First-principles data

compound; space group; case; functional; remark; electron effective mass [m_e]
LuCd2SbO6; R3; -; r2SCAN; -; 0.28
Tl2SrSe2; R-3m; -; r2SCAN+rVV10; -; 0.47
Ba2MnTiO6; Fm-3m; -; r2SCAN+U; -; 1.10
SrY2H8; P4/mmm; -; mBEEF; -; 0.63
Ba3Sr2PbO6; C2; -; rMS-RPBEl; -; 0.70
Li10SiP2Se12; P4_2mc; [100] axis strained by +1%, remaining dimensions unchanged; r2SCAN; -; 0.49
AgHI; C2/m; -; r2SCAN+rVV10; -; 0.63
LaYCu2O2Te2; P4mm; -; PBEsol; doubtful; 1.43
EuFeTeO6; P-31c; -; r2SCAN+U; -; 12.00
Na10CuAgAs4; P2/m; -; MN12-L; -; 0.76
CsLi2TeBr; I4mm; -; PBEsol; -; 0.34
Cs2CaMnI6; P-3m1; -; r2SCAN+U+rVV10; -; 2.40